DFT-HSE06 predicts that AsBiNi4Sb2Zr3 [I222] has an energy of formation of -0.74 eV/atom. DFT-r2SCAN predicts that CeOsSi3 [I4mm] has a bulk modulus of 123 GPa. r²SCAN+rVV10 gives C2H5AgN2O5 [P21] an electron density of states mass of 2.4 m_e, an effective density of conduction states at 300 K of 9.4e+19 per cm³, a distance to the next conduction band of 0.00 eV, a hole mass of 3.2 m_e, a hole density of states mass of 6.0 m_e and an effective density of valence states at 300 K of 3.7e+20 per cm³. r²SCAN+rVV10 gives La4Sb2SnTe [I-4m2] a bulk modulus of 56 GPa.